| Formula | Symmetry | Method | Remark | Result |
|---|---|---|---|---|
| Pd$_6$GeSi$_2$ | P$\bar{6}$2m | r2SCAN | - | magnetic moment 0.00 μB/formula unit |
| Ba$_2$LaMn$_2$O$_7$ | I4/mmm | r2SCAN | - | net magnetic moment 0.00 μB/formula unit |
| BaCaCd$_4$ | P6/mmm | r2SCAN | - | magnetic moment per formula unit 0.00 μB |
| Cr2TcAsO6 | P1 | r2SCAN+U | - | magnetic moment 4.0 μB per formula unit |
| Ti3Re3Ge2Si | P-62m | r2SCAN | - | net moment per formula unit 0.00 μB |
| Rb$_2$Co$_2$NiS$_4$ | Fmmm | HSE12s | other calculations of this phase find no net moment | magnetic moment per formula unit 2.00 μB |
| Cs$_2$Ni(PO$_4$)(OH) | P2$_1$/m | r2SCAN | - | magnetic moment 0.00 μB/formula unit |
| Aurivillius-phase CaBi$_2$Ta$_2$O$_9$ | Cmc2$_1$ | HSE06 | - | net moment 0.00 μB/formula unit |
| Zr$_3$Ir$_2$In$_3$ | P$\bar{6}$2m | r2SCAN | - | magnetic moment per formula unit 0.00 μB |
| K$_2$SO$_3$ | P$\bar{3}$m1 | r2SCAN+rVV10 | - | magnetic moment 0.00 μB per formula unit |
| Zr3Co2Rh | P4/mmm | r2SCAN | - | net moment 2.54 μB/formula unit |
| Eu2PBr | R-3m | r2SCAN+rVV10 | - | magnetic moment 14.0 μB/formula unit |
| PtSnBr6 | P1 | rev-vdW-DF2 | - | net moment 0.00 μB per formula unit |
| ScNb$_3$Mn$_4$Be$_4$ | Pmm2 | r2SCAN | - | total magnetic moment 0.00 μB/formula unit |
| AgSbTeSe | R3m | HSE06+D3 | - | magnetic moment 0.00 μB per formula unit |
| Mn$_5$Pt$_2$S$_{12}$ | I4$_1$/amd | r2SCAN | the magnetic order is undecided | magnetic moment 4.44 μB/formula unit |
| CdInNpCl6 | P-31c | r2SCAN+U | - | total spin moment per formula unit 4.00 μB |
| NaAs | P21/c | r2SCAN+rVV10 | - | total magnetic moment 0.00 μB/formula unit |
| MnPd$_3$Te$_8$ | C2/m | r2SCAN+rVV10 | - | net magnetic moment 0.00 μB per formula unit |
| InAsO$_3$ | R$\bar{3}$ | vdW-DF3-opt2 | - | net moment per formula unit 0.00 μB |
| KFePtO4 | Pmc21 | r2SCAN+U | - | net magnetic moment per formula unit 0.00 μB |
| ScCo$_3$Si$_2$ | C2/m | r2SCAN | - | total magnetic moment 0.77 μB per formula unit |
| BaFe4O7 | C2/c | r2SCAN+U | - | magnetic moment per formula unit 0.00 μB |
| LiC6H4O3N·H2O | P21/c | r2SCAN+D4 | - | net moment 0.00 μB per formula unit |